DFT results

Calculations on cubic TiTlAu<sub>3</sub>S<sub>4</sub> (P-43m, no. 215) with PET-OMat-S (machine-learned potential) yield a unit cell volume (Z = 1) of 230.4 Å³ and a volume per atom of 25.59 Å³.

Calculations on blue gold (In<sub>2</sub>Au) with rSCAN yield a unit cell volume of 283.6 Å³ and a number of atoms in the cell of 12.

Calculations on orthorhombic PbSnMn (Ima2, no. 46) with PBEsol yield a unit cell volume (12 atoms) of 245.0 Å³ and a volume per atom of 20.42 Å³.

With r2SCAN+U, we obtain for FeHF3(HF2) (Cc) a unit cell volume (32 atoms) of 404.2 Å³.

With PBEsol, we obtain for orthorhombic AlGa<sub>2</sub>NiRu<sub>2</sub>Hf<sub>3</sub> (Amm2, no. 38) a unit cell volume of 287.4 Å³ and a number of formula units Z of 2.

With WC, we obtain for tetragonal NiCuLaGe<sub>2</sub> (I-4m2, no. 119) a unit cell volume (10 atoms) of 173.4 Å³ and a volume per atom of 17.34 Å³.

Calculations on Ba2CaN2 (I4/mmm) with r2SCAN yield a unit cell volume of 258.9 Å³, a number of atoms in the cell of 10 and a volume per atom of 25.89 Å³.

Calculations on AlGaTeSe (P3m1) with LDA yield a unit cell volume of 211.1 Å³ and a number of formula units Z of 2.

With LDA, we obtain for SiO2 (C2/c) (remark: doubtful: it relaxed to a cell whose proportions differ from the given one's by over 8%) a unit cell volume of 291.9 Å³ and a number of atoms in the cell of 24.

Calculations on Y2CoIn8 (P4/mmm) with r2SCAN yield a unit cell volume (Z = 1) of 252.1 Å³.

Calculations on LiSr2CuO4 (P4/mmm) with r2SCAN yield a unit cell volume of 104.8 Å³ and a number of atoms in the cell of 8.

Calculations on tetragonal thallium(I) orthovanadate (I-42m, no. 121) with r2SCAN yield a unit cell volume of 312.6 Å³, a number of formula units Z of 2 and a volume per atom of 19.54 Å³.

With MACE-MPA-0+D3(BJ) (machine-learned potential), we obtain for monoclinic AgLaCaTe<sub>3</sub> (P2<sub>1</sub>/m, no. 11) a unit cell volume of 359.2 Å³ and a number of formula units Z of 2.

Calculations on Sr16Y8Ta7VO48 (I4/m) with r2SCAN yield a unit cell volume of 2242 Å³ and a number of atoms in the cell of 160.

Calculations on tetragonal NiMgCaGe<sub>2</sub> (I-4m2, no. 119) with r2SCAN yield a unit cell volume (10 atoms) of 184.9 Å³.

Calculations on LiK2BiI6 (R3) with PBEsol+D3(BJ) yield a unit cell volume (hexagonal axes) of 1121 Å³ and a number of formula units Z of 3.

With r2SCAN+rVV10, we obtain for K2Os2O3F9 (R3) a unit cell volume (hexagonal axes) of 673.0 Å³ and a number of atoms in the cell of 48.

With r2SCAN, we obtain for Ga2BiO5 (C2/c) a unit cell volume of 381.5 Å³ and a number of atoms in the cell of 32.

Calculations on tetragonal Al<sub>2</sub>Mo<sub>3</sub> (P4/mbm, no. 127) with r2SCAN yield a unit cell volume (10 atoms) of 151.9 Å³.

Calculations on hexagonal Ag<sub>2</sub>Rb<sub>2</sub>SeTe (P-6m2, no. 187) with MACE-MPA-0 (machine-learned potential) yield a unit cell volume of 203.6 Å³ and a number of formula units Z of 1.

Calculations on InSe (Pnnm) with LDA (remark: doubtful: it relaxed to a cell whose proportions differ from the given one's by over 8%) yield a unit cell volume of 196.8 Å³ and a number of formula units Z of 4.

Calculations on Bi3SbSe2Te4 (Pm) with GFN1-xTB (tight binding) yield a unit cell volume of 286.9 Å³ and a number of formula units Z of 1.

With PBE, we obtain for orthorhombic magnesium metasilicate (Pnma, no. 62) a unit cell volume of 167.6 Å³ and a number of atoms in the cell of 20.

Calculations on orthorhombic PdNiTl<sub>2</sub>Cs<sub>2</sub>Se<sub>4</sub> (Pmm2, no. 25) with PBEsol yield a unit cell volume of 283.9 Å³ and a number of formula units Z of 1.

Calculations on tetragonal Ni<sub>2</sub>KTe<sub>2</sub> (I4/mmm, no. 139) with LDA yield a unit cell volume of 221.6 Å³, a number of atoms in the cell of 10 and a volume per atom of 22.16 Å³.

Calculations on trigonal Co<sub>8</sub>MoW<sub>2</sub>Ti (P3m1, no. 156) with MACE-MPA-0 (machine-learned potential) yield a unit cell volume of 145.9 Å³, a number of formula units Z of 1 and a volume per atom of 12.15 Å³.

With LAK, we obtain for AuNiSe2 (Amm2) a unit cell volume (Z = 6) of 547.3 Å³.

With PBEsol, we obtain for hexagonal SnZnMn<sub>6</sub> (P-6m2, no. 187) (remark: not the ground state) a unit cell volume (Z = 1) of 97.69 Å³.

Calculations on trigonal SnTi<sub>3</sub>Se<sub>3</sub>Te<sub>5</sub> (P3m1, no. 156) with rev-vdW-DF2 yield a unit cell volume (Z = 1) of 317.6 Å³.

With mBEEF, we obtain for BaSn (P4/mmm) a unit cell volume of 72.43 Å³ and a number of formula units Z of 1.

With PBEsol, we obtain for orthorhombic Au<sub>3</sub>Ta<sub>2</sub> (Fmmm, no. 69) a unit cell volume (20 atoms) of 340.2 Å³.

With r2SCAN, we obtain for monoclinic AgCuSc<sub>2</sub>O<sub>4</sub> (C2/m, no. 12) a unit cell volume (32 atoms) of 426.7 Å³.